First-principles data

When La2C2N4ClF [Pm, no. 6] is calculated with HISS+SOC, the theoretical energy band gap is 5.07 eV.
We ran r2SCAN meta-GGA on MgPdPt2 intermetallic [P4/mmm, no. 123] and found that its volume-normalised absorption cross-section of a small spherical particle in water over 400–700 nm is 16 μm²/μm³ and its volume-normalised absorption cross-section of a small spherical particle in water over 700–1350 nm is 3.9 μm²/μm³.
We ran r2SCAN+rVV10 on Pm-3m YbIn(110) on C2/m Sr2Ru3O10(10-1) and found that its interfacial work of separation is 4.26 J/m2, its smallest cross-interface atomic separation is 2.12 angstrom and its contact potential difference Φ(YbIn) − Φ(Sr2Ru3O10) is -2.17 eV.
When VMn2Co5 intermetallic [I4/mmm, no. 139] is calculated with r2SCAN meta-GGA, the compression modulus is 166 GPa.